Calculated properties

[r²SCAN] orthorhombic HoIrGe₂ (Immm, No. 71), at 600 kelvin (remark: metallic, and in good metals electrons carry most of the heat; the lattice part leaves out scattering by electrons, so may be too high): κL along a = 2.5 W/m·K, κL along b = 2.6 W/m·K, lattice thermal conductivity κl in the c direction = 1.6 W/m·K
[r²SCAN] rhombohedral Mg₂AgO₆I (R3, No. 146), neutral Mg self-interstitial, periodic cell with 40 atoms: max. displacement of host atoms = 0.493 Å
[r2SCAN+rVV10] rhombohedral Rb₃Tb₃ZrS₈ (R-3m, No. 166) (remark: 4f levels left out): energy above the convex hull = 2 meV/atom, ρ = 4.26 g/cm3
[r²SCAN] orthorhombic Mo₂IrPd (Pmm2, No. 25): plasma frequency = 5.46 eV, r.m.s. Fermi speed = 5.19 ×10⁵ m/s, bulk resistivity × electron mean free path = 9.07 ×10⁻¹⁶ Ω m², lowest plasma frequency ωp = 4.50 eV, ωp,max = 6.52 eV, product of bulk resistivity and mean free path (ρ0λ) along the optimal axis = 6.70 ×10⁻¹⁶ Ω m²
[r²SCAN] Ta8Pd (I4/mmm): N(EF) with SOC = 0.69 per eV per atom
[r²SCAN] hexagonal YInO₃ (P6₃cm, No. 185): computed nonpolar reference bandgap = 2.63 eV
[r²SCAN] tetragonal La₂Cu₄AuGa₃ (P-4m2, No. 115): La 5d orbital occupancy per atom = 2.2, occupied La 5d band centre relative to EF = -2.46 eV, La 4f orbital occupancy per atom = 0.2, occupied La 4f band centre relative to EF = -1.80 eV, Cu 3d orbital occupancy per atom = 9.7, occupied Cu 3d band centre relative to EF = -3.12 eV
[PBEsol] tetragonal LiCuIn₂Se₄ (I-42m, No. 121) (remark: doubtful: the gap is so narrow that the bands may be inverted): harmonic average of the effective mass of holes over crystal directions = 0.197 mₑ
[r²SCAN] orthorhombic SrMg₄Pt (Pmma, No. 51): imaginary part of the interband dielectric function at 0.5 eV = 88, imaginary part of the interband dielectric function at 0.75 eV = 52, imaginary part of the interband dielectric function at 1 eV = 35, imaginary part of the interband dielectric function at 1.25 eV = 24, imaginary part of the interband dielectric function at 1.5 eV = 17, imaginary part of the interband dielectric function at 2 eV = 12
[LDA] KNa2Bi (Fm-3m), on the lattice of KNa2Sb: arithmetic mean of the Voigt and Reuss shear moduli = 17.58 GPa, aggregate Young's modulus Y (VRH) = 43.23 GPa, stiffness matrix element C11 = 41.82 GPa, stiffness matrix element C12 = 19.08 GPa, stiffness matrix element C44 = 23.54 GPa
[r2SCAN+rVV10] monoclinic As₂TeSe₂ (C2/m, No. 12): stiffness matrix element C11 = 30.9 GPa, stiffness matrix element C12 = 11.8 GPa, stiffness matrix element C13 = 14.0 GPa, stiffness matrix element C22 = 104 GPa, stiffness matrix element C23 = 22.6 GPa, stiffness matrix element C33 = 41.3 GPa
[r2SCAN+rVV10] monoclinic C₁₄H₉Cu₂N₅S₂ (P2₁, No. 4): Cu 3d orbital occupancy per atom = 9.7, centre of gravity of the occupied Cu 3d states with respect to the top of the valence band = -1.39 eV, C 2p orbital occupancy per atom = 2.5, centre of gravity of the occupied C 2p states with respect to the top of the valence band = -6.10 eV, N 2p orbital occupancy per atom = 3.5, centre of gravity of the occupied N 2p states with respect to the top of the valence band = -5.85 eV